DFT-r2SCAN predicts that Ti$_2$HfO (Cmmm, orthorhombic) has an electrical resistivity along the a axis at 300 K of 15 uOhm cm, a b-axis resistivity at 300 K of 27 uOhm cm and a c-axis resistivity at 300 K of 35 uOhm cm.
DFT-r2SCAN gives HfScB$_4$ (P6/mmm, hexagonal) an electrical resistivity along the a axis at 300 K of 7.2 uOhm cm and a c-axis resistivity at 300 K of 8.0 uOhm cm.
DFT-r2SCAN predicts that In$_8$Mg$_3$La$_3$ (Immm, orthorhombic) has an electrical resistivity along the a axis at 300 K of 45 uOhm cm, a b-axis resistivity at 300 K of 37 uOhm cm and a c-axis resistivity at 300 K of 68 uOhm cm.